{"formula": "CuPtWO6", "sg": "Pc", "xc": "r²SCAN", "electron density of states mass [m_e]": 5.9, "effective density of conduction states at 300 K [per cm³]": 3.6e+20, "distance to the next conduction band of its spin [eV]": 0.02, "hole mass [m_e]": 4.3, "hole density of states mass [m_e]": 7.1, "effective density of valence states at 300 K [per cm³]": 4.8e+20}
{"formula": "Cs3Nb2S11", "sg": "P2_1/c", "xc": "r2SCAN+rVV10", "electron density of states mass [m_e]": 7.2, "effective density of conduction states at 300 K [per cm³]": 4.9e+20, "distance to the next conduction band [eV]": 0.00, "hole mass [m_e]": 7.3, "hole density of states mass [m_e]": 4.8, "effective density of valence states at 300 K [per cm³]": 2.7e+20}
{"formula": "CsK2TiF6", "sg": "P2_1/c", "xc": "r2SCAN+U", "electron density of states mass [m_e]": 13, "effective density of conduction states at 300 K [per cm³]": 1.2e+21, "distance to the next conduction band of its spin [eV]": 0.00, "distance to the conduction bottom of the other spin [eV]": 0.47, "hole density of states mass [m_e]": 24, "effective density of valence states at 300 K [per cm³]": 2.9e+21}
{"formula": "CuFeBr4", "sg": "C222_1", "xc": "r2SCAN+U+rVV10", "electron density of states mass [m_e]": 12, "effective density of conduction states at 300 K [per cm³]": 1e+21, "distance to the next conduction band of its spin [eV]": 0.01, "hole mass [m_e]": 5.1, "hole density of states mass [m_e]": 8.3, "effective density of valence states at 300 K [per cm³]": 6e+20}
{"formula": "Cs2PuTa3O12", "sg": "R-3m", "xc": "r²SCAN", "electron density of states mass [m_e]": 1.7, "effective density of conduction states at 300 K [per cm³]": 5.6e+19, "distance to the next conduction band of its spin [eV]": 0.12, "hole mass [m_e]": 2.8, "hole density of states mass [m_e]": 10, "effective density of valence states at 300 K [per cm³]": 8.3e+20}
{"formula": "CeRh2O5", "sg": "Pnma", "xc": "r²SCAN", "electron density of states mass [m_e]": 24, "effective density of conduction states at 300 K [per cm³]": 3e+21, "distance to the next conduction band [eV]": 0.00, "hole mass [m_e]": 5.1, "hole density of states mass [m_e]": 10, "effective density of valence states at 300 K [per cm³]": 8.5e+20}
{"formula": "LaCe3O4Br4", "sg": "Amm2", "xc": "r2SCAN+rVV10", "electron density of states mass [m_e]": 1.4, "effective density of conduction states at 300 K [per cm³]": 4e+19, "distance to the next conduction band of its spin [eV]": 0.12, "distance to the conduction bottom of the other spin [eV]": 0.51, "hole density of states mass [m_e]": 14, "effective density of valence states at 300 K [per cm³]": 1.4e+21}
{"formula": "LiSrLuS3", "sg": "C2/m", "xc": "r²SCAN", "electron density of states mass [m_e]": 0.46, "effective density of conduction states at 300 K [per cm³]": 7.7e+18, "distance to the next conduction band [eV]": 0.92, "hole mass [m_e]": 1.1, "hole density of states mass [m_e]": 1.8, "effective density of valence states at 300 K [per cm³]": 6.3e+19}
{"formula": "Tl2AgBr2Cl2", "sg": "Pmm2", "xc": "r2SCAN+rVV10", "electron density of states mass [m_e]": 9.8, "effective density of conduction states at 300 K [per cm³]": 7.7e+20, "distance to the next conduction band of its spin [eV]": 2.87, "hole mass [m_e]": 0.54, "hole density of states mass [m_e]": 0.51, "effective density of valence states at 300 K [per cm³]": 9.2e+18}
{"formula": "C15H12BrN3O", "sg": "P2_1", "xc": "r2SCAN+rVV10", "electron density of states mass [m_e]": 12, "effective density of conduction states at 300 K [per cm³]": 1.1e+21, "distance to the next conduction band [eV]": 0.00, "hole mass [m_e]": 4.5, "hole density of states mass [m_e]": 6.0, "effective density of valence states at 300 K [per cm³]": 3.7e+20}
{"formula": "Li10Zn3Ge4O16", "sg": "P1", "xc": "r²SCAN", "electron density of states mass [m_e]": 0.47, "effective density of conduction states at 300 K [per cm³]": 8e+18, "distance to the next conduction band [eV]": 1.29, "hole mass [m_e]": 7.2, "hole density of states mass [m_e]": 7.7, "effective density of valence states at 300 K [per cm³]": 5.4e+20}
{"formula": "C9H13NO6", "sg": "P21", "xc": "r2SCAN+rVV10", "electron density of states mass [m_e]": 27, "effective density of conduction states at 300 K [per cm³]": 3.5e+21, "distance to the next conduction band [eV]": 0.00, "hole mass [m_e]": 7.7, "hole density of states mass [m_e]": 12, "effective density of valence states at 300 K [per cm³]": 1e+21}
{"formula": "BaHfGeO5", "sg": "C2/c", "xc": "r²SCAN", "electron density of states mass [m_e]": 0.48, "effective density of conduction states at 300 K [per cm³]": 8.2e+18, "distance to the next conduction band [eV]": 1.25, "hole mass [m_e]": 1.5, "hole density of states mass [m_e]": 7.6, "effective density of valence states at 300 K [per cm³]": 5.2e+20}
{"formula": "CaMg14FeO16", "sg": "Pmmm", "xc": "r2SCAN+U", "electron density of states mass [m_e]": 0.37, "effective density of conduction states at 300 K [per cm³]": 5.6e+18, "distance to the next conduction band of its spin [eV]": 0.31, "hole mass [m_e]": 22, "hole density of states mass [m_e]": 11, "effective density of valence states at 300 K [per cm³]": 9.3e+20}
{"formula": "huntite-type ErAl3(BO3)4", "xc": "r²SCAN", "electron density of states mass [m_e]": 4.9, "effective density of conduction states at 300 K [per cm³]": 2.7e+20, "distance to the next conduction band [eV]": 0.49}
{"formula": "Fe9O10", "sg": "P-1", "xc": "r2SCAN+U", "electron density of states mass [m_e]": 17, "effective density of conduction states at 300 K [per cm³]": 1.8e+21, "distance to the next conduction band of its spin [eV]": 0.00, "distance to the conduction bottom of the other spin [eV]": 0.99, "hole mass [m_e]": 16, "hole density of states mass [m_e]": 11}